First-principles data

HSE06 hybrid DFT predicts that ordered Hg0.25Cd0.75S0.75Te0.25 (space group P3m1) (using the HgMg3S3Te cell parameters) has a theoretical E_gap of 0.32 eV. r2SCAN meta-GGA gives CaNi2Zn3 (space group P6/mmm) (remark: metallic, and in good metals electrons carry most of the heat) an electronic contribution to the thermal conductivity at 300 K (Wiedemann–Franz law) of 43 W/(m K), a ratio of bulk to shear moduli (K/G) of 2.41, a longitudinal acoustic velocity of 4.89 km/s, a shear wave velocity of 2.53 km/s, an average acoustic velocity of 2.83 km/s, a Debye temperature of 339 K and a minimum phonon thermal conductivity of 0.89 W/(m K). r²SCAN+rVV10 gives P4S14Zr3 (space group C2/m) a magnetic moment of 0.00 μ_B/atom. r2SCAN meta-GGA gives Rh2SnBi (space group P21/c) a minimum Rh–Sn interatomic distance of 2.64 angstrom and a minimum Rh–Bi interatomic distance of 2.68 angstrom.